First-principles data

crystal & symmetry & system & functional & remark & surface energy per unit area [J m⁻²] \\
\hline
ScBa$_{3}$Te$_{5}$ & P6$_{3}$/mcm & (10$\bar{1}$0) slab & r2SCAN+rVV10 & - & 0.50 \\
Sc$_{3}$PbTe$_{6}$ & C2/m & (20$\bar{1}$) slab & DFT (r2SCAN) & may be polar & 0.22 \\